Simulation summary

Compound  Symmetry  Theory  Remark  Total spin moment [μB per formula unit]
Na2TaNbO4  P-6m2  r2SCAN  -  0.00
A15 Mo3Ge  Pm-3n  r2SCAN  -  0.00
Ga4GeSb2Te  I-42m  HSE06+D3  -  0.00
NaAg2CeBr6  R3  r2SCAN+U  -  1.0
HgCd2Te2Se  Cmc21  r2SCAN+rVV10  -  0.00
KCaGeS3  Cm  r2SCAN  -  0.00
Tl2TeBr6  Fm-3m  r2SCAN+rVV10  -  0.00
MgBeSi2As4  I-42m  r2SCAN  -  0.00
Ni3Te4  C2/m  r2SCAN  -  0.00
Zn3In2O6  P1  HSE06  -  0.00
Zr6CoPd2  I4/mcm  r2SCAN  -  0.00
KErO2  R-3m  LDA  other calculations of this phase find no net moment  3.0
AlCr2N3  P-3m1  r2SCAN+rVV10  -  0.00
Sc3RhO6  R3  r2SCAN+rVV10  -  0.00
RbNa2Au3Bi2  R-3m  r2SCAN+rVV10  -  0.00
Ba2FeGe2O7  P-421m  PBE+U  -  0.00